Simulation summary

With DFT (r2SCAN), we obtain for Y<sub>2</sub>Pt<sub>3</sub>Pd<sub>3</sub> (No. 47) (under biaxial strain of +2% in the (001) plane) a distance from Pd to its farthest first-shell neighbor of 2.941 angstrom and a strain perpendicular to the (001) plane of -2.488 %.
With DFT-PBEsol, we obtain for VFe<sub>2</sub>Pd<sub>6</sub> (No. 69) (remark: doubtful) a distance from Pd to its farthest first-shell neighbor of 2.819 angstrom.